Task: estimate the r2SCAN with HSE06 band edges result for a Cu vacancy (V<sub>Cu</sub>) in HfInCuS<sub>4</sub> (Imma, no. 74) (at the defect's most favorable μ limit).
Answer: formation energy at the VBM for charge state +1 1.61 eV, formation energy at the VBM for charge state 0 0.96 eV and formation energy at the VBM for charge state -1 0.98 eV

Task: estimate the HSE06 result for PuCs<sub>2</sub>I<sub>4</sub>Br<sub>2</sub> (C2/m, no. 12).
Answer: calculated direct gap E<sub>g</sub>^dir 1.54 eV

Q: What does r2SCAN give for LiPTeO<sub>5</sub> (P-1, no. 2)?
A: The E<sub>g</sub> (r2SCAN, no SOC) is 4.33 eV.

Q: What does an index that was given by hand give for Sn<sub>2</sub>InSb (R3m, no. 160) (gap: HSE06, wavelength: 365, period: 100, width: 30, height: 150) (remark: with an index that was given by hand)?
A: The wire-grid polarizer transmittance at 365 nm is 58 %, the optical constant n of the film at a wavelength of 365 nm is 4.01 and the film k at 365 nm is 2.47.

Task: estimate the r2SCAN result for MgLaBaSbO<sub>6</sub> (F-43m, no. 216).
Answer: electric field gradient V<sub>zz</sub> at Ba 0.00 ×10²¹ V/m², electric field gradient V<sub>zz</sub> at La 0.00 ×10²¹ V/m², electric field gradient V<sub>zz</sub> at Mg 0.00 ×10²¹ V/m², electric field gradient V<sub>zz</sub> at Sb 0.00 ×10²¹ V/m², electric field gradient V<sub>zz</sub> at O 6.07 ×10²¹ V/m² and (V<sub>xx</sub> − V<sub>yy</sub>)/V<sub>zz</sub> at the O site 0.90

Task: estimate the HSE06 result for a Ga atom occupying an In lattice site next to an O vacancy (Ga<sub>In</sub>–V<sub>O</sub>) in c-In<sub>2</sub>O<sub>3</sub>.
Answer: association energy (positive = bound) for Ga<sub>In</sub><sup>0</sup> + V<sub>O</sub><sup>2+</sup> -> (Ga<sub>In</sub>-V<sub>O</sub>)<sup>2+</sup> 0.50 eV

Q: What does r2SCAN give for a Mo atom occupying a Si site (Mo<sub>Si</sub>) in amorphous HfSiO (atomic ratio Hf:Si:O = 16.7:16.7:66.7) (site-averaged) (remark: the same calculation in HSE06 failed its lab check; a learned potential made the glass)?
A: The (+/2+) defect level above the top of the valence band is 1.47 eV, the (0/+) defect level above the top of the valence band is 2.42 eV and the acceptor ionization energy (−/0) is 3.36 eV.

Q: What does r2SCAN give for GaPtNb (P6<sub>3</sub>/mmc, no. 194)?
A: The magnitude of the Ga quadrupole coupling constant is 30.5 MHz and the highest-frequency Ga NQR line is 15.3 MHz.

Q: What does r2SCAN+rVV10 give for GaSe<sub>2</sub> (P-1, no. 2)?
A: The bulk modulus B<sub>0</sub> is 22 GPa.

Q: What does HSE06 + SOC give for n-type conduction in ZrGeO<sub>4</sub> (I4<sub>1</sub>/amd, no. 141)?
A: The Seebeck coefficient at 600 K and a carrier concentration of 1e+18 cm⁻³ is -560 μV K⁻¹, the Seebeck coefficient at 600 K and a carrier concentration of 1e+19 cm⁻³ is -365 μV K⁻¹, the Seebeck coefficient at 600 K and a carrier concentration of 1e+20 cm⁻³ is -191 μV K⁻¹ and the Seebeck coefficient at 600 K and a carrier concentration of 1e+21 cm⁻³ is -116 μV K⁻¹.

Task: estimate the r2SCAN+rVV10 result for ZnCN<sub>2</sub> (110) covered by Pt (110) (remark: this method failed a lab check: work of separation).
Answer: work of separation 1.18 J/m2

Task: estimate the LDA result for a neutral V vacancy in Zr2Ti2VN5 (R-3m) (40-atom cell).
Answer: DOS within ~0.4 eV of E<sub>F</sub> 0.432 states/eV per atom

Task: estimate the r2SCAN+rVV10 result for InK<sub>2</sub>RbBr<sub>4</sub> (P2/m, no. 10).
Answer: elastic stiffness constant C<sub>46</sub> 7.5 GPa

Task: estimate the r2SCAN result for a Si atom occupying a Sc lattice site next to an O vacancy (Si<sub>Sc</sub>–V<sub>O</sub>) in cubic Sc<sub>2</sub>O<sub>3</sub> (Ia-3, no. 206).
Answer: association energy (positive = bound) for Si<sub>Sc</sub><sup>+</sup> + V<sub>O</sub><sup>2+</sup> -> (Si<sub>Sc</sub>-V<sub>O</sub>)<sup>3+</sup> 0.65 eV, association energy (positive = bound) for Si<sub>Sc</sub><sup>+</sup> + V<sub>O</sub><sup>+</sup> -> (Si<sub>Sc</sub>-V<sub>O</sub>)<sup>2+</sup> 0.40 eV, association energy (positive = bound) for Si<sub>Sc</sub><sup>+</sup> + V<sub>O</sub><sup>0</sup> -> (Si<sub>Sc</sub>-V<sub>O</sub>)<sup>+</sup> 0.51 eV and association energy (positive = bound) for Si<sub>Sc</sub><sup>-</sup> + V<sub>O</sub><sup>0</sup> -> (Si<sub>Sc</sub>-V<sub>O</sub>)<sup>-</sup> 1.24 eV

Q: What does r2SCAN give for ReSi4V (C2/m)?
A: The theoretical density is 7.65 g/cm³, the energy relative to competing phases is -7 meV/atom, the E<sub>coh</sub> per atom is 5.58 eV atom⁻¹ and the electronic DOS g(E<sub>F</sub>) is 0.12 per eV per atom.

Task: estimate the r2SCAN+rVV10 result for GaCdAsS (Pca2<sub>1</sub>, no. 29).
Answer: theoretical density 5.08 g/cm³, energy relative to competing phases 19 meV/atom and E<sub>coh</sub> per atom 3.21 eV atom⁻¹

Q: What does rVV10 give for a two-dimensional crystal of ErSeI (Pmmn, no. 59) (1-layer slab) (remark: not the ground state; doubtful: the cells may be in different spin or electronic states, so their differences needn't come from the stated change)?
A: The cleavage energy is 0.06 J/m2.

Q: What does r2SCAN + SOC give for n-type conduction in HgAg<sub>2</sub>GeS<sub>4</sub> (I-42m, no. 121) (remark: The undoped crystal's own electrons and holes change the coefficient by 10 μV/K or more up to 10¹⁸ per cm³ at 900 K, and the second set's often at heavier doping and lower temperature too. Those values hang on the gap, and on giving electrons and holes the same relaxation time. r2SCAN usually makes a gap too narrow. HSE06 gives these bands a gap of 1.22 eV)?
A: The maximum power factor divided by relaxation time at room temperature is 1.3 ×10¹⁰ W/(m K² s), the maximum power factor divided by relaxation time at 600 K is 3.7 ×10¹⁰ W/(m K² s) and the maximum power factor divided by relaxation time at 900 K is 7.1 ×10¹⁰ W/(m K² s).

Task: estimate the r2SCAN+rVV10 result for Mg<sub>2</sub>TeSe (R3m, no. 160).
Answer: theoretical density 3.59 g/cm³, energy relative to competing phases 37 meV/atom and E<sub>coh</sub> per atom 3.41 eV atom⁻¹

Task: estimate the r2SCAN result for Pd3S8 (R-3).
Answer: DOS within ~0.4 eV of E<sub>F</sub> 0.458 states/eV per atom

Task: estimate the HSE06 + SOC result for p-type carriers in IrSb<sub>3</sub> (Im-3, no. 204).
Answer: maximum power factor divided by relaxation time at room temperature 1.1 ×10¹⁰ W/(m K² s), maximum power factor divided by relaxation time at 600 K 3.2 ×10¹⁰ W/(m K² s) and maximum power factor divided by relaxation time at 900 K 7.2 ×10¹⁰ W/(m K² s)

Task: estimate the r2SCAN result for LaCN<sub>2</sub>F (Cmcm, no. 63).
Answer: electric field gradient V<sub>zz</sub> at N 1.00 ×10²¹ V/m², (V<sub>xx</sub> − V<sub>yy</sub>)/V<sub>zz</sub> at the N site 0.82, magnitude of the N quadrupole coupling constant 0.496 MHz, highest-frequency N NQR line 0.473 MHz, electric field gradient V<sub>zz</sub> at F -4.37 ×10²¹ V/m² and (V<sub>xx</sub> − V<sub>yy</sub>)/V<sub>zz</sub> at the F site 0.53

Q: What does r2SCAN+U give for Ti<sub>2</sub>MgO<sub>4</sub> (P1, no. 1)?
A: The ∂E<sub>g</sub>/∂p is -11.4 meV/GPa, the calculated derivative of the band gap with respect to ln V is 1.89 eV, the calculated V(∂E<sub>g</sub>^dir/∂V) is 1.78 eV, the d ln M/d ln V is 0.15 and the bulk modulus is 166 GPa.

Task: estimate the r2SCAN result for zircon-type VLuO<sub>4</sub> (I4<sub>1</sub>/amd, no. 141) (remark: the highest polar mode's).
Answer: TO phonon wavenumber at the Brillouin zone centre 828 cm⁻¹

Task: estimate the revTPSS result for AlInPSb (P3m1, no. 156).
Answer: formation energy per atom -0.09 eV atom⁻¹

Q: What does r2SCAN+U give for NbTiO<sub>4</sub> (Cm, no. 8)?
A: The Θ<sub>CW</sub> is -22 K.

Task: estimate the r2SCAN result for Ta2N (P63/mmc) (remark: without LO-TO splitting).
Answer: maximum zone-center phonon frequency (no LO-TO splitting) 584 cm⁻¹

Q: What does r2SCAN give for La2Cu4Ge3Si (P-4m2)?
A: The bulk modulus B<sub>0</sub> is 103 GPa.

Q: What does r2SCAN give for Al<sub>2</sub>S<sub>3</sub> (Cc, no. 9) (calculated at 300 K)?
A: The phonon frequency below which 50% of the heat is carried for a grain size of 100 nm is 79 cm⁻¹ and the phonon frequency below which 90% of the heat is carried for a grain size of 100 nm is 188 cm⁻¹.

Q: What does r2SCAN+U give for VAlInF<sub>6</sub> (P312, no. 149)?
A: The elastic stiffness constant C<sub>11</sub> is 83.6 GPa, the elastic stiffness constant C<sub>12</sub> is 49.4 GPa, the elastic stiffness constant C<sub>13</sub> is 26.2 GPa, the elastic stiffness constant C<sub>33</sub> is 45.6 GPa, the elastic stiffness constant C<sub>44</sub> is 10.1 GPa and the elastic stiffness constant C<sub>15</sub> is 3.1 GPa.

Task: estimate the BLYP result for cubic perovskite MgCsCl<sub>3</sub> (under 1 GPa).
Answer: volume 27.5 A^3/atom

Task: estimate the r2SCAN result for a dilute Ge solute in hcp Ru (P63/mmc) (remark: it replaces Ru).
Answer: enthalpy of solution from the pure element 0.27 eV, dissolution energy at saturation 0.82 eV, volume difference relative to the pure host 1.0 Å³ per solute atom and strongest solute–vacancy binding energy among neighboring sites 0.45 eV